compound; space group; case; method; remark; result
Ca₂MgPt₂Sn₃; #8; -; r2SCAN; -; elastic constant (C46) 1.8 GPa
C₂₆H₂₈O₂S₄; #2; -; r²SCAN+rVV10; -; volume 9.3 Å³ per atom
Fe₃VSe₄; #81; -; r2SCAN; -; "nearest neighbours (Fe–Se) 2.42 Å; nearest neighbours (V–Se) 2.42 Å"
LiNd₂HO₃; #71; -; r2SCAN; -; "shear modulus 95.0 GPa; Young's modulus 234 GPa; Poisson ratio 0.23; density 7.02 g/cm³; hydrostatic bulk modulus 146 GPa; universal anisotropy index 0.14"
YOS; #64; -; r2SCAN; -; distance to the next valence band 1.68 eV
SrCa₂Ir; #63; -; r2SCAN; -; "interband ε2 (3 eV) 7.9; interband ε2 (5 eV) 2.9"
LaMg2SnGe; I4mm; -; r2SCAN; -; "colour CIELAB (L*) 77; colour CIELAB (a*) 2; colour CIELAB (b*) 2; colour CIELAB (C*) 3"
SrCuIn₃; #107; -; r2SCAN; -; "shear modulus 26.5 GPa; Young's modulus 68.1 GPa; Poisson ratio 0.29; density 6.61 g/cm³; hydrostatic bulk modulus 52.8 GPa; universal anisotropy index 0.47"
Cu₂InGaSe₄; #121; -; r2SCAN; -; "shear modulus 27.3 GPa; Young's modulus 71.9 GPa; Poisson ratio 0.32; density 5.63 g/cm³; hydrostatic bulk modulus 65.9 GPa; universal anisotropy index 0.89"
Ga7AlP8; F-43m; holes; r²SCAN+SOC; -; "Seebeck coefficient at 600 K (doping 1e+18 per cm³) 630 μV/K; Seebeck coefficient at 600 K (doping 1e+19 per cm³) 433 μV/K; Seebeck coefficient at 600 K (doping 1e+20 per cm³) 242 μV/K; Seebeck coefficient at 600 K (doping 1e+21 per cm³) 86 μV/K"
NiPdCu2; P4/mmm; -; r2SCAN; -; mean interband ε2 from 800 to 2500 nm 44
W2IrPt; Pmm2; -; r2SCAN; -; "elastic constant (C11) 655 GPa; elastic constant (C12) 183 GPa; elastic constant (C13) 184 GPa; elastic constant (C22) 676 GPa; elastic constant (C23) 211 GPa; elastic constant (C33) 597 GPa"
BaHg2F6; P-31m; -; r2SCAN; -; mean electron mass 0.66 electron masses
RuPtAgAl; #216; -; PBEsol; -; bulk modulus 206 GPa
Ge₃C₄; #8; -; PBEsol; -; density of states within about 0.4 eV of the Fermi level 0.173 states/eV per atom
CrTi₂F₉; #5; -; HSE06; -; calculated band gap 2.68 eV
Zr₃O; #182; -; AM05; -; density of states within about 0.4 eV of the Fermi level 0.709 states/eV per atom
MgHfPt; #129; -; r2SCAN; -; "plasma frequency 4.42 eV; rms Fermi velocity 4.91 ×10⁵ m/s; resistivity times mean free path 13.3 ×10⁻¹⁶ Ω m²; lowest plasma frequency 3.31 eV; highest plasma frequency 4.88 eV; resistivity times mean free path along best axis 11.0 ×10⁻¹⁶ Ω m²"
CsSnIBr₂ perovskite; #123; -; r²SCAN+rVV10; -; "nearest neighbours (Sn–Br) 2.89 Å; nearest neighbours (Sn–I) 3.09 Å; nearest neighbours (Cs–I) 4.09 Å"
MgGa2P2; P63/mmc; -; HSE06; -; calculated band gap 0.00 eV
SrCaRh₂Si₂; #99; -; r2SCAN; -; "electrons per atom (filled shells, Rh 4d) 8.5; band centre from the Fermi level (filled shells, Rh 4d) -3.33 eV; electrons per atom (filled shells, Si 3p) 3.1; band centre from the Fermi level (filled shells, Si 3p) -3.19 eV"
MgRu₂Ga₂ (210); #127; terminated by half a plane of Mg over Ga; r2SCAN; -; outer atoms move out from slab middle (Mg) -0.09 Å
Sr₂Pt₂Al; #43; -; r2SCAN; -; "reflectance (450 nm) 43 %; reflectance (550 nm) 57 %; reflectance (633 nm) 58 %; reflectance (650 nm) 59 %"
KRhTe2; P-3m1; -; r²SCAN+rVV10; -; mean electron mass 0.31 electron masses
Ga₂Al₂P₃Sb; #5; -; PBEsol; doubtful; mean electron mass 0.29 electron masses
VBr2; P-3m1; -; HSE06; -; sizes of the largest moments within atomic spheres (V) 2.58 μB
F4̄3m YNiSb (100) on top of Fm3̄m magnesium oxide (100); -; -; r²SCAN+rVV10 with HSE06 band edges; -; "valence offset (film less substrate) 3.88 eV; conduction offset (film less substrate) -2.41 eV"
MgGaP; #129; -; LDA; -; lowest optical phonon at the zone centre (negative if imaginary) 56.63 cm⁻¹
Sc4Zn2Ga5; P2/m; -; r2SCAN; -; "nearest neighbours (Zn–Zn) 2.46 Å; nearest neighbours (Zn–Ga) 2.58 Å; nearest neighbours (Ga–Ga) 2.68 Å; nearest neighbours (Sc–Zn) 2.84 Å"
SrFeF₅; #71; -; r²SCAN+U; -; "hole mass (along c) 0.90 m_e; hole mass (along a) 15 m_e; hole mass (along b) 21 m_e"
GdSb₅O₁₂; #166; -; r2SCAN; -; "effective density of valence states at 300 K 3.7e+20 per cm³; distance to the next valence band of its spin 0.05 eV; distance to the valence top of the other spin 0.01 eV"
La₄Ge₂As; #122; -; r2SCAN; -; volume 29.1 Å³ per atom